* Cr2SbAsO6 (R3): HSE06 net magnetisation 0.00 μB per formula unit
* tetragonal Ga3CuCo2 (P4/mmm, tetragonal): r2SCAN total spin moment 0.00 μB/formula unit
* tetragonal AlCuFe2C (P4/mmm, tetragonal): r2SCAN (remark: another spin order may be lower) M_tot per f.u. 3.94 Bohr magnetons
* tetragonal RuCaBaO4 (I4mm, tetragonal): HSE06 (remark: another spin order may be lower) M_tot per f.u. 2.00 Bohr magnetons
* Ba3NiO4 (R-3c): LDA+U total spin moment 2.0 μB/formula unit
* Heusler Co2FeGe (Fm-3m): PBEsol total spin moment 5.45 μB/formula unit
* Sc5Sb4S (I4/m): r2SCAN+rVV10 total spin moment 0.00 μB/formula unit
* BaSr3Sc2Ga2O10 (P1): r2SCAN total spin moment 0.00 μB per formula unit
* trigonal In2Pt2Te5 (P-3m1, trigonal): r2SCAN+rVV10 total magnetic moment 0.00 μB/formula unit
* tetragonal Ni15Fe4Ge (P4/mmm, tetragonal): r2SCAN magnetic moment 22.26 μB/formula unit
* monoclinic Cs3BAs2 (C2/c, monoclinic): r2SCAN total spin moment per formula unit 0.00 μB
* orthorhombic Cu3RuNi2Co (Imm2, orthorhombic): OFR2 (remark: another spin order may be lower) magnetic moment 3.14 μB per formula unit
* tetragonal PtMnSr2O6 (I4/m, tetragonal): r2SCAN+U magnetic moment per formula unit 3.39 μB
* orthorhombic CrBON (Pmc21, orthorhombic): r2SCAN magnetic moment 0.00 μB per formula unit
* triclinic C16H12Br2CuN4 (P-1, triclinic): r2SCAN+rVV10 net magnetisation 0.00 μB per formula unit
* cubic TaHg2KF6 (Fm-3m, cubic): r2SCAN magnetic moment per formula unit 0.00 μB